Calculated properties

When unstrained PbTi3O7 (monoclinic, P21/m) is measured, the density is 5.79 g/cm³. Within DFT (r2SCAN), monoclinic PbTi3O7 in No. 11 ([010] axis strained uniaxially by -1.5%) is found to have a lattice constant a of 6.645 Å, a lattice constant b of 3.757 Å, a lattice constant c of 10.85 Å, a density of 5.737 g/cm³, a mean distance to the nearest neighbour of 1.907 Å and a shortest distance from Ti to its first shell of neighbours of 1.771 Å.